Simulation summary

| compound | symmetry | method | remark | result |
|---|---|---|---|---|
| Sc₉Ni₅Ge₈ | Immm, no. 71 | r2SCAN | without LO-TO splitting | highest Γ-point phonon frequency 297 cm^-1 |
| FeMo₆Se₈ | P1, no. 1 | r2SCAN | - | hole effective mass at 17° from the c axis 1.2 m₀; effective hole mass at 17 degrees from the direction perpendicular to the a–c plane 3.3 m₀; hole eff. mass (5° from bc-plane normal) 5.5 m₀ |
| MnTaTe₄ | P2/m, no. 10 | r2SCAN + SOC | - | Ta orbital moment for magnetization along the b axis -0.038 Bohr magnetons |
| ordered Ga₀.₈Al₀.₂ | C2/m, no. 12 | PBEsol | - | N(E) within ~0.2 eV of E_F 0.395 states/eV per atom; directionally averaged bare plasma frequency 11.51 eV; ρ_0λ averaged over transport directions 5.726 10⁻¹⁶ Ω m² |